First-principles data

Cu6Mn9O20 in P-1, element: O
functional: r2SCAN, with a core hole
site-averaged oxygen 1s XPS binding energy calculated with a core hole: 529.75 eV
range of O 1s core-level binding energies across sites: 0.63 eV